DFT results

MnAg2Au6 (space group #12) / DFT-r2SCAN / C11: 175 GPa / C12: 122 GPa / C13: 110 GPa / C22: 159 GPa / C23: 127 GPa / C33: 168 GPa
K3ScTa2O8 (space group #164) / r2SCAN + spin-orbit coupling / bandgap (r2SCAN, SOC included): 4.60 eV